DFT results

Formula & Space group & System & Functional & Remark & Result \\
\hline
CaPd₂GaGe & P4/nmm & - & r²SCAN & - & theoretical band-gap energy 0.0 eV \\
K₂(O₂)Cl₂ & P3̄m1 & - & r2SCAN+rVV10 & - & electron effective mass mn* (density of states) 21 m_0; Nc at room temperature 2.5e+21 cm^-3; ΔE to next CB (same spin) 0.00 eV; opposite-spin CB edge relative to the overall CB minimum 3.62 eV; effective hole mass 4.1 m_0; hole DOS effective mass 4.9 m_0 \\
MnRhSn₄ & I422 & - & r²SCAN & metallic, and in good metals electrons carry most of the heat & Pugh's ratio B/G 1.71; longitudinal speed of sound 4.20 km s⁻¹; S-wave velocity VS 2.41 km s⁻¹; Debye-averaged speed of sound 2.67 km s⁻¹; Debye temperature 292 K; lower limit of lattice thermal conductivity 0.68 W/(m K) \\
BaIr₂Sb₂ & I4/mmm & - & HSE & - & elastic constant C33 79.98 GPa; elastic constant C44 30.14 GPa; Poisson's ratio (Voigt–Reuss–Hill average) 0.283; vL (polycrystal) 3.510 km s⁻¹; speed of sound (shear waves, polycrystal) 1.931 km s⁻¹; Debye temperature ΘD from the average sound velocity 220.3 K \\
junction between Ga0.625In0.375As and AlSb0.3125As0.6875, coherently strained to (001)-oriented Ga0.625In0.375As & - & - & HSE06 + SOC & - & band offset CBM(AlAs₀.₆₈₇₅Sb₀.₃₁₂₅) − CBM(In₀.₃₇₅Ga₀.₆₂₅As) 0.714 eV; band offset VBM(In₀.₃₇₅Ga₀.₆₂₅As) − VBM(AlAs₀.₆₈₇₅Sb₀.₃₁₂₅) 0.141 eV; theoretical energy gap of Ga0.625In0.375As 0.743 eV; theoretical energy gap of AlSb0.3125As0.6875 1.60 eV \\
Cs₂RbCrOF₅ & Fmm2 & - & r2SCAN+U & - & effective mass of electrons along the crystallographic b axis 6.0 m_0; electron effective mass along a 6.2 m_0; electron effective mass me* along the c direction 12 m_0 \\
AgMg₃(CO₃)₄ & C2 & - & r²SCAN & - & average phonon frequency 570 cm⁻¹; Debye temperature θD from the average phonon frequency 1093 K; largest phonon band gap 255 cm⁻¹; zero-point vibrational energy 106.0 meV per atom; cv at 298 K 0.729 J/(g K) \\
La₂Ni₃CuSb₄ & P4̄m2 & - & r²SCAN & - & DOS at the Fermi level (SOC included) 0.32 per eV per atom \\
Rb₂KUBr₆ & C2/m & - & r2SCAN+U & - & magnetization M 0.3 μB per atom \\
V₂MoCo₉ & R3m & - & r²SCAN & - & Vzz(Mo) -1.85 ×10²¹ V/m²; EFG asymmetry parameter η at the Mo site 0.00; absolute value of eQV_zz/h at the molybdenum nucleus 0.987 MHz; highest Mo NQR frequency 0.296 MHz \\
junction between In₀.₈₇₅Al₀.₁₂₅P₀.₈₇₅Sb₀.₁₂₅ and InSb₀.₁₈₇₅As₀.₈₁₂₅, coherently strained to (001)-oriented InAs & - & - & HSE06 + SOC & - & band offset CBM(InAs₀.₈₁₂₅Sb₀.₁₈₇₅) − CBM(In₀.₈₇₅Al₀.₁₂₅P₀.₈₇₅Sb₀.₁₂₅) -0.469 eV; band offset VBM(In₀.₈₇₅Al₀.₁₂₅P₀.₈₇₅Sb₀.₁₂₅) − VBM(InAs₀.₈₁₂₅Sb₀.₁₈₇₅) -0.307 eV; theoretical energy gap of In₀.₈₇₅Al₀.₁₂₅P₀.₈₇₅Sb₀.₁₂₅ 0.889 eV; theoretical energy gap of InSb0.1875As0.8125 0.112 eV \\
C₂H₃F₂NO & P2₁/c & - & r2SCAN + SOC & - & energy separation of the spin-split valence bands 0.00 meV; coefficient α of the SOC-induced valence-band spin splitting 0.00 eV Å; spin-orbit-induced spin splitting in the conduction band 0.00 meV; SOC-induced spin-splitting parameter α (conduction band) 0.00 eV Å \\
NiP₄ & C2/m & - & r²SCAN & - & unscreened Drude plasma frequency ħω_p 5.22 eV; lowest principal unscreened plasma frequency 4.12 eV; lowest plasmon frequency 20.93 eV; quasi-static Q_LSPR (−ε1/ε2) at 633 nm 0.05; solar absorptance of an opaque sample 44 %; VLT (10 nm film) 39 % \\
KLiThSe₃ & Cmcm & at 300 kelvin & r2SCAN+rVV10 & - & phonon frequency below which 50% of the heat is carried 40 cm⁻¹; phonon frequency below which 90% of the heat is carried 126 cm⁻¹ \\
Lu₂TaNbO₈ & P1̄ & 2/2 SL & HSE & - & atomic volume 12 A^3/atom \\
Ba2MgPd2 & R-3m & - & r2SCAN+rVV10 & - & formation energy per atom -0.5 eV per atom \\
RhIn₃ & P4₂/mnm & - & r2SCAN + SOC & The undoped crystal's own electrons and holes change the coefficient by 10 μV/K or more up to 10²¹ per cm³ at 300 K, up to 10²¹ at 600 K and up to 10²¹ at 900 K, and the second set's often at heavier doping and lower temperature too. Those values, of which some even have their sign reversed, hang on the overlap, and on giving electrons and holes the same relaxation time. HSE06 gives these bands no gap & ratio of a-axis electrical conductivity to relaxation time at room temperature without doping 110 ×10¹⁸ per Ω m s; ratio of a-axis electrical conductivity to relaxation time at 600 K without doping 110 ×10¹⁸ per Ω m s; ratio of a-axis electrical conductivity to relaxation time at 900 K without doping 110 ×10¹⁸ per Ω m s; relaxation-time-normalized electrical conductivity of the undoped crystal parallel to the c axis at room temperature 160 ×10¹⁸ per Ω m s; relaxation-time-normalized electrical conductivity of the undoped crystal parallel to the c axis at 600 K 160 ×10¹⁸ per Ω m s; relaxation-time-normalized electrical conductivity of the undoped crystal parallel to the c axis at 900 K 160 ×10¹⁸ per Ω m s \\
La5Sn3As & P63/mcm & - & r²SCAN & - & n(Sn 5p) per atom summed over filled states 3.1; centroid of the occupied Sn 5p PDOS (EF = 0) -1.31 eV; n(As 4s) per atom summed over filled states 1.4; centroid of the occupied As 4s PDOS (EF = 0) -10.14 eV; n(As 4p) per atom summed over filled states 3.6; centroid of the occupied As 4p PDOS (EF = 0) -2.30 eV \\
Fd3̄m Bi₂Ir₂O₇ (110)/Fm3̄m Au (110) stack & - & - & r2SCAN+rVV10 & - & shortest distance across the interface 2.24 angstrom; work function of Bi₂Ir₂O₇ minus that of Au -0.781 eV \\
ordered CdTe₀.₂₅Se₀.₇₅ & Pmm2 & - & r2SCAN+rVV10 & - & elastic shear modulus 14 GPa; Young's modulus (Y) 39 GPa \\
Sr3TaO6 & P21/c & - & r²SCAN & has imaginary modes & frequency of the most unstable phonon mode -142 cm⁻¹ \\
TcFeAl & I4mm & (110) surface & r²SCAN & - & surface energy 2.4 J/m^2 \\
CaMg14NiO16 & Pmmm & at 300 K & r2SCAN+U & - & cubic-to-harmonic force ratio in percent at classical thermal displacements 12; percentage contribution of four-phonon processes to the scattering of heat-carrying phonons 4 \\
MoCr₂Rh₅ & I4/mmm & - & r²SCAN & - & average QTAIM atomic volume of Mo 13.8 Å3; average QTAIM atomic volume of Cr 9.9 Å3; average QTAIM atomic volume of Rh 15.3 Å3 \\